Computed values

| Crystal | Space group | Theory | Unit cell volume (24 atoms) [Å³] |
|---|---|---|---|
| tetragonal Zr₆Ti₄CuAg | I4/mmm | PBEsol | 456.8 |